Calculated properties

CoNiCu2 in I-4m2 by PBEsol+DMFT => Sommerfeld constant 72.80 mJ/(mol K²)
Ni2CoS4 in Imma by r2SCAN => energy above hull (E_hull) 0.0 meV/atom, E_coh 4.22 eV per atom, density of states at the Fermi level 0.44 per eV per atom, band-structure Sommerfeld coefficient γ_band 7.21 mJ/(mol K²), calculated density 4.96 g/cm³
TiVPd10 in C2/m by PBEsol+DMFT => Sommerfeld constant 36.92 mJ/(mol K²)
D022 VAl3, +6.75% shear strain between [100] and [001] by PBEsol+DMFT => Sommerfeld constant 2.908 mJ/(mol K²)
orthorhombic SrAg2TiS4 in I222 by r2SCAN => constant-volume heat capacity (Cv, 50 K) 80.8 J/(mol K), constant-volume heat capacity (Cv, 100 K) 129.6 J/(mol K), constant-volume heat capacity (Cv, 200 K) 170.4 J/(mol K), constant-volume heat capacity (Cv, 298 K) 184.0 J/(mol K), constant-volume heat capacity (Cv, 600 K) 195.2 J/(mol K), constant-volume heat capacity (Cv, 1000 K) 198.4 J/(mol K)
monoclinic MnPd6Sb2 in C2/m by r2SCAN => energy above hull (E_hull) 46 meV/atom, E_coh 4.08 eV per atom, density of states at the Fermi level 0.40 per eV per atom, band-structure Sommerfeld coefficient γ_band 8.55 mJ/(mol K²), calculated density 10.6 g/cm³, formation energy per atom including spin-orbit coupling -0.416 eV per atom
orthorhombic InGa in Pmmn by r2SCAN => energy above hull (E_hull) 94 meV/atom, E_coh 2.52 eV per atom, density of states at the Fermi level 0.40 per eV per atom, band-structure Sommerfeld coefficient γ_band 1.88 mJ/(mol K²), calculated density 6.87 g/cm³
orthorhombic NaBaZrF7 in Pnma by r2SCAN => constant-volume heat capacity (Cv, 50 K) 48 J/(mol K), constant-volume heat capacity (Cv, 100 K) 114 J/(mol K), constant-volume heat capacity (Cv, 200 K) 187 J/(mol K), constant-volume heat capacity (Cv, 298 K) 216 J/(mol K), constant-volume heat capacity (Cv, 600 K) 240 J/(mol K), constant-volume heat capacity (Cv, 1000 K) 246 J/(mol K)
hexagonal YTi3N4 in P6_3/mmc by PBEsol+DMFT => Sommerfeld constant 8.528 mJ/(mol K²)
tetragonal La2MnPd9 in P4/mmm by r2SCAN => energy above hull (E_hull) 31 meV/atom, E_coh 4.64 eV per atom, density of states at the Fermi level 0.50 per eV per atom, band-structure Sommerfeld coefficient γ_band 14.3 mJ/(mol K²), calculated density 10.28 g/cm³
orthorhombic VAl2 in Cmmm by PBEsol+DMFT => Sommerfeld constant 7.869 mJ/(mol K²)
tetragonal AgO in P4_2/mmc by r2SCAN => lowest zone-center optical phonon frequency (negative if imaginary) 115.9 cm^-1, average linear thermal expansion coefficient at 300 K 3.139 ×10⁻⁶ K⁻¹, Grüneisen coefficient at a temperature of 300 K 0.413, constant-pressure heat capacity (Cp) at 300 K 44.24 J/(mol K), absolute entropy at 298.15 K 59.26 J/(mol K) [lab value: Ag2O2 (P21/c): standard entropy 117.15 J/(mol K); AgO (P21/c): heat capacity 44 J/(mol K) (298 K)]
Ca3Pd2In3Ge in P-62m by r2SCAN => energy above hull (E_hull) 89 meV/atom, E_coh 3.49 eV per atom, density of states at the Fermi level 0.31 per eV per atom, band-structure Sommerfeld coefficient γ_band 6.66 mJ/(mol K²), calculated density 5.99 g/cm³
BaNi2As4 in Immm by r2SCAN => energy above hull (E_hull) 53 meV/atom, E_coh 3.81 eV per atom, density of states at the Fermi level 0.27 per eV per atom, band-structure Sommerfeld coefficient γ_band 4.41 mJ/(mol K²), calculated density 6.25 g/cm³
tetragonal Nb6AlGa in P-4m2 by PBEsol+DMFT => Sommerfeld constant 32.792 mJ/(mol K²)
tetragonal VPd4Zn in P4/mmm by r2SCAN => energy above hull (E_hull) 37 meV/atom, E_coh 4.12 eV per atom, density of states at the Fermi level 0.66 per eV per atom, band-structure Sommerfeld coefficient γ_band 9.36 mJ/(mol K²), calculated density 10.39 g/cm³
V3AlC2 in P63/mmc by r2SCAN => S_vib(50 K) 1.2 J/(mol K), S_vib(100 K) 12.6 J/(mol K), S_vib(200 K) 52.2 J/(mol K), S_vib(298 K) 90.0 J/(mol K), S_vib(600 K) 177.0 J/(mol K), S_vib(1000 K) 249.6 J/(mol K)
orthorhombic Ca6Se3F8 in Pmm2 by a learned potential, harmonic, at constant volume, without any electrons' part, on a structure that the potential relaxed and DFT didn't => harmonic phonon heat capacity at 298 K calculated with a machine-learned potential 381 J/(mol K)
orthorhombic RhCu5Al6 in Cmmm by r2SCAN => energy above hull (E_hull) 18 meV/atom, E_coh 4.26 eV per atom, density of states at the Fermi level 0.18 per eV per atom, band-structure Sommerfeld coefficient γ_band 5.0 mJ/(mol K²), calculated density 6.23 g/cm³
La2Mg12Ga7 in P-3 by r2SCAN => energy above hull (E_hull) 27 meV/atom, E_coh 2.59 eV per atom, density of states at the Fermi level 0.38 per eV per atom, band-structure Sommerfeld coefficient γ_band 18.9 mJ/(mol K²), calculated density 3.81 g/cm³
Sr3Pd in Pnma by r2SCAN => energy above hull (E_hull) 13 meV/atom, E_coh 2.72 eV per atom, density of states at the Fermi level 0.57 per eV per atom, band-structure Sommerfeld coefficient γ_band 5.32 mJ/(mol K²), calculated density 3.89 g/cm³
orthorhombic Mo2IrCo5 in Amm2 by PBEsol+DMFT => Sommerfeld constant 36.352 mJ/(mol K²)
orthorhombic YNiGe3 in Cmmm by r2SCAN => constant-volume heat capacity (Cv, 50 K) 36.0 J/(mol K), constant-volume heat capacity (Cv, 100 K) 78.5 J/(mol K), constant-volume heat capacity (Cv, 200 K) 109.0 J/(mol K), constant-volume heat capacity (Cv, 298 K) 117.0 J/(mol K), constant-volume heat capacity (Cv, 600 K) 122.5 J/(mol K), constant-volume heat capacity (Cv, 1000 K) 124.0 J/(mol K)
orthorhombic IrAsTe in Pmn2_1 by PET-OMAD-S (machine-learned potential) => lowest zone-center optical phonon frequency (negative if imaginary) 92.40 cm^-1, average linear thermal expansion coefficient at 300 K 6.445 ×10⁻⁶ K⁻¹, Grüneisen coefficient at a temperature of 300 K 1.381, constant-pressure heat capacity (Cp) at 300 K 71.04 J/(mol K), absolute entropy at 298.15 K 97.74 J/(mol K)